Computed values

strontium hafnate [R-3c] was studied in r2SCAN meta-GGA (remark: has imaginary modes), where its most imaginary phonon frequency equals -32 1/cm and its frequency of the highest phonon mode equals 825 1/cm.
Within r2SCAN+U, NaCoZr2F11 [C2/m] (remark: has imaginary modes) is found to have a most imaginary phonon frequency of -66 1/cm, a frequency of the highest phonon mode of 671 1/cm and a maximum longitudinal phonon frequency at the Gamma point of 671 1/cm.
Within r2SCAN+U, Ba2FeTeO6 [C2/m] (remark: has imaginary modes) is found to have a most imaginary phonon frequency of -97 1/cm, a frequency of the highest phonon mode of 734 1/cm and a maximum longitudinal phonon frequency at the Gamma point of 730 1/cm.